- hexagonal CrB3O6 (P6_3/mmc, hexagonal): DFT (r2SCAN) conventional cell volume 243.0 Å³, number of atoms in the cell 20
- cristobalite-type AlPO4 (I-4): r2SCAN+rVV10 volume of the unit cell 178.5 Å³, number of atoms in the cell 12
- hexagonal Hg3PdGa2Al3 (P-62m, hexagonal): DFT-PBEsol cell volume 167.2 Å³, number of atoms in the cell 9
- Sn5C4Ge (I-4): DFT (r2SCAN) unit cell volume 362.6 Å³, number of formula units Z 2